compound	space group	system	functional	result
C$_8$H$_{12}$N$_2$O$_2$	P2$_1$/c, no. 14	-	r²SCAN+rVV10	DOS effective mass m$_d$* of the conduction band 19 m0; effective density of states in the conduction band at 300 K 2.1e+21 per cm³; energy distance from the lowest conduction band to the next 0.00 eV; effective hole mass 5.7 m0; hole DOS effective mass 9.9 m0; N$_V$ (300 K) 7.9e+20 per cm³
Pt$_2$RhTe$_6$	C2/m, no. 12	-	r²SCAN+rVV10	real part of the dielectric function at 633 nm 9.1; ε″(633 nm) 19
TlSe-type thallium indium selenide	-	temperature: 600, bands: hse06, carriers: electrons, doping: 19	AMSET without the carriers' screening of phonons (r²SCAN's bands fitted to HSE06's, with spin-orbit coupling)	AMSET-predicted Seebeck coefficient α at 600 K for 10¹⁹ cm⁻³ electron doping -302 uV/K; AMSET power factor at 600 K and optimal electron doping 5.1 μW/(cm K²); maximum n-type power factor along the best axis at 600 K (AMSET) 9.0 μW/(cm K²); AMSET n-type PF_best/PF_worst at 600 K and the optimal doping for the best axis 2.8; zT_max (n-type, 600 K, assumed κ$_{lat}$) 0.20
Ti$_3$Pt$_4$Sb$_4$	I$\bar{4}$2m, no. 121	-	r2SCAN	largest longitudinal piezoelectric stress constant 0.34 C/m²; maximum longitudinal piezoelectric strain coefficient 2.8 pC/N; maximum shear piezoelectric charge constant 5.1 pC/N; magnitude of d$_h$ 0.0 pC/N; longitudinal piezoelectric g constant maximised over direction 14.6 mV m/N; highest thickness coupling coefficient k_t² 0.3 %